TiCuGeSi (space group P4/nmm); PBEsol; unit-cell volume: 111.3 Å³; number of atoms in the cell: 8
Li2(BF4)F (space group P4_222); PBE; unit-cell volume (16 atoms): 275.4 Å³